Simulation summary

Compound; Space group; Case; Functional; Result
Rb2PaI6; Fm-3m; -; HSE06; computed min. direct gap 3.21 eV
lanthanum uranium selenide (LaUSe4); #12; -; r2SCAN+rVV10; net magnetization 0.00 Bohr magnetons per atom
calcium yttrium oxide (CaY2O4); #63; -; G0W0+BSE; "binding energy Eb of the lowest-energy direct exciton 0.588 eV; index of refraction n at a wavelength of 589 nm accounting for electron-hole attraction 1.948"
As2O3; #9; (010) surface plane; r2SCAN+rVV10; valence band maximum below the vacuum level 6.24 eV